Calculations on the (110) surface plane of MgTi2O4 (space group I41/a) (terminated by a half layer of Mg over O) with r2SCAN+U yield an energy of filled surface states above the top of the valence band of 0.27 eV and a scalar surface stress ½ Tr f (positive if tensile) of 0.6 N/m.

With r2SCAN+rVV10 with HSE06 band edges, we obtain for an O dopant on a Se site in 2H-WSe2 (space group P63/mmc) (optimal growth conditions for forming the defect) an E_form (E_F at midgap) of 0.67 eV.

Calculations on amorphous HfZrMgSrON (16.7 at.% Hf, 12.4 at.% Zr, 4.4 at.% Mg, 2.9 at.% Sr, 59.8 at.% O and 3.8 at.% N) with r2SCAN+rVV10 (remark: a learned potential made the glass) yield a 300 K min. thermal conductivity (Cahill-Pohl) of 0.95 W m-1 K-1, a glass-limit thermal conductivity from Cahill's formula for T ≫ Θ_D of 1.1 W m-1 K-1, a longitudinal acoustic velocity of 5.18 km/s and a v_T of 2.67 km/s.

With hybrid DFT (HSE06), we obtain for Cs3FeO3 (space group P21/c) a theoretical E_g of 3.50 eV.

Calculations on Ti3GeO8 (space group Cmmm) with HSE06, on the structure from r2SCAN, of the electrons alone, at long wavelengths yield a birefringence at the HSE06 level of 0.195 and a HSE06 refractive index of 2.346.

With MACE-MPA-0+D3(BJ) (machine-learned potential), we obtain for BaCaZnBi2 (space group Cmc21) a formation energy per atom of -0.72 eV per atom.

Calculations on EuI3 (space group Cmcm) with r2SCAN+rVV10 yield a Eu spin moment magnitude (with SOC) of 6.54 μ_B, an I spin moment magnitude (with SOC) of 0.10 μ_B and a net spin magnetisation including spin-orbit coupling of 6.28 μB per formula unit.

With DFT (r2SCAN), we obtain for CdHgZnTe3 (space group Cm) a formation energy per atom of -0.44 eV per atom.